## trigonal SnSi₅ in P3m1, no. 156
DFT-PBEsol results
lowest zone-center optical phonon frequency (negative if imaginary): 65.41 cm^-1

## PbTiO3 in P4mm, +0.75% biaxial strain in the (001) plane
DFT-PBEsol results
lowest zone-center optical phonon frequency (negative if imaginary): 79.72 cm^-1

## cubic germanium(IV) oxide (GeO₂) in Fm-3m, no. 225
DFT-PBEsol results
lowest zone-center optical phonon frequency (negative if imaginary): 251.9 cm^-1

## MoAl3 in Pm-3m
DFT-PBEsol results
lowest zone-center optical phonon frequency (negative if imaginary): 206.3 cm^-1

## akimotoite (magnesium metasilicate)
DFT-PBEsol results
lowest zone-center optical phonon frequency (negative if imaginary): 282.5 cm^-1
average lattice thermal conductivity at 300 K: 23.81 W/m·K
κL perpendicular to c at 300 K: 26.20 W/m·K
lattice thermal conductivity κL along c at 300 K: 19.04 W/m·K
orientation-averaged phonon thermal conductivity at 300 K for isotopically pure material: 24.27 W/m·K
experiment: MgSiO3 (enstatite, Pbca): thermal conductivity 4.47 W/(m K) (293 K), thermal conductivity 4.34 W/(m K) (293 K)

## trigonal barium metaantimonate (BaSb₂O₆) in P-31m, no. 162
DFT-PBEsol results
lowest zone-center optical phonon frequency (negative if imaginary): 90.95 cm^-1
average lattice thermal conductivity at 300 K: 7.520 W/m·K
κL perpendicular to c at 300 K: 9.413 W/m·K
lattice thermal conductivity κL along c at 300 K: 3.733 W/m·K
orientation-averaged phonon thermal conductivity at 300 K for isotopically pure material: 7.568 W/m·K

## orthorhombic AgCoRhNb in Pmmm, no. 47
MACE-MPA-0 (machine-learned potential) results
lowest zone-center optical phonon frequency (negative if imaginary): 63.45 cm^-1

## InAlAsBi in Pmm2, on the lattice of InAlAsSb
DFT-PBEsol results
lowest zone-center optical phonon frequency (negative if imaginary): 22.60 cm^-1

## RuMg in P-6m2
DFT-PBEsol results
lowest zone-center optical phonon frequency (negative if imaginary): 156.8 cm^-1

## fluorite-type Ga₂Au, +2.4% uniaxial strain along [001], other dimensions held
DFT-r2SCAN results
lowest zone-center optical phonon frequency (negative if imaginary): 125.0 cm^-1

## tetragonal ordered RuGe₀.₅Si₀.₅ in P4/mmm, no. 123
SevenNet-l3i5 (machine-learned potential) results
lowest zone-center optical phonon frequency (negative if imaginary): 56.85 cm^-1

## tetragonal ordered Ga₀.₂₅Al₀.₇₅N in P-4m2, no. 115, +1% uniaxial strain along [001]
DFT-PBEsol results
lowest zone-center optical phonon frequency (negative if imaginary): 181.1 cm^-1

## tetragonal Al₃W₂ in I4/mmm, no. 139
DFT-PBEsol results
lowest zone-center optical phonon frequency (negative if imaginary): 111.2 cm^-1

## antifluorite dipotassium monosulfide
DFT-PBEsol results
lowest zone-center optical phonon frequency (negative if imaginary): 126.7 cm^-1
average lattice thermal conductivity at 300 K: 3.738 W/m·K
orientation-averaged phonon thermal conductivity at 300 K for isotopically pure material: 3.764 W/m·K

## B2 CuPd in Pm-3m, no. 221, +1% uniaxial strain along [110]
DFT-r2SCAN results
lowest zone-center optical phonon frequency (negative if imaginary): 209.3 cm^-1

## Zr2RuN in P63/mmc
DFT-PBEsol results
lowest zone-center optical phonon frequency (negative if imaginary): 50.17 cm^-1
phonon-limited basal-plane resistivity at 300 K: 37.56 uOhm cm
phonon resistivity ρph parallel to c at T = 300 K: 55.17 uOhm cm
electron-phonon coupling parameter: 0.576
electronic MFP λe (T = 300 K): 6.699 nm

## cubic AlAgRuPt in F-43m, no. 216
DFT-PBEsol results
lowest zone-center optical phonon frequency (negative if imaginary): 137.4 cm^-1

## MoSeTe in R3m
PBE+D3(BJ) results
lowest zone-center optical phonon frequency (negative if imaginary): 138.5 cm^-1
relative permittivity εr (electronic contribution, averaged over directions): 16.81
n_avg (long-wavelength limit, mean over directions): 4.100

## tetragonal Cu₂CoTi in P4mm, no. 99
DFT-PBEsol results
lowest zone-center optical phonon frequency (negative if imaginary): 156.5 cm^-1

## gamma-titanium monoaluminide in P4/mmm, no. 123, +1.5% biaxial strain in the (001) plane
PET-MAD-S 1.6 (machine-learned potential) results
lowest zone-center optical phonon frequency (negative if imaginary): 287.8 cm^-1

## hcp Hf in P63/mmc, at 1 GPa
DFT-PBEsol results
lowest zone-center optical phonon frequency (negative if imaginary): 77.80 cm^-1
phonon-limited basal-plane resistivity at 300 K: 30.43 uOhm cm
phonon resistivity ρph parallel to c at T = 300 K: 27.54 uOhm cm
electron-phonon coupling parameter: 0.412
electronic MFP λe (T = 300 K): 5.114 nm
experiment: Hf (P63/mmc) at ambient pressure: electron–phonon coupling constant 0.34 (by McMillan's formula); Hf (hexagonal, P63/mmc) at ambient pressure: resistivity 32 μΩ cm (single crystal, in the basal plane, 273 K), resistivity 32.7 μΩ cm (single crystal, along c, 273 K)

## trigonal ordered Ga₀.₅Al₀.₅As in P3m1, no. 156, +2.4% uniaxial strain along [0001]
DFT-PBEsol results
lowest zone-center optical phonon frequency (negative if imaginary): 63.54 cm^-1
average lattice thermal conductivity at 300 K: 30.95 W/m·K
κL perpendicular to c at 300 K: 33.50 W/m·K
lattice thermal conductivity κL along c at 300 K: 25.85 W/m·K
orientation-averaged phonon thermal conductivity at 300 K for isotopically pure material: 31.38 W/m·K
experiment: unstrained Ga0.5Al0.5As (alloy, F-43m): thermal conductivity 11 W/(m K) (alloy)

## C15 Ru₂La
DFT-PBEsol results
lowest zone-center optical phonon frequency (negative if imaginary): -50.30 cm^-1

## hexagonal Mo₂CGe in P-6m2, no. 187
DFT-r2SCAN results
lowest zone-center optical phonon frequency (negative if imaginary): 182.2 cm^-1
phonon-limited basal-plane resistivity at 300 K: 32.49 uOhm cm
phonon resistivity ρph parallel to c at T = 300 K: 15.12 uOhm cm
electron-phonon coupling parameter: 0.359
electronic MFP λe (T = 300 K): 6.787 nm